Simulation summary

1. Hf6N5 in C2/m, (131) surface: the study of adsorption in HSE06+D4 (starting from r2SCAN's structures) H adsorption energy (HSE06+D4) -0.47 eV